Computed values

monoclinic Cs2LaBiS4 (P2/m)
functional: r2SCAN meta-GGA
cell volume V (8 atoms): 254.4 Å³

monoclinic VMo3O6 (Pc)
functional: r2SCAN+U
cell volume V (Z = 2): 231.2 Å³

orthorhombic MoRh (Cmmm)
functional: SOGGA
cell volume V: 114.4 Å³
number of atoms in the cell: 8

monoclinic In3SbTe2 (C2/c)
functional: r2SCAN meta-GGA
cell volume V: 705.2 Å³
number of formula units Z: 4

KTaWO6 (Ima2)
functional: r2SCAN meta-GGA
cell volume V (36 atoms): 564.8 Å³
volume per atom: 15.69 Å³

tetragonal Hf4TaC5 (I4/m)
functional: r2SCAN meta-GGA
cell volume V (20 atoms): 243.1 Å³

CoNiGe2 (Pmn21)
functional: DFT (PBEsol)
cell volume V: 103.1 Å³
number of formula units Z: 2

orthorhombic Na2YV5O15 (Cmmm)
functional: PBE+U
cell volume V: 537.7 Å³
number of atoms in the cell: 46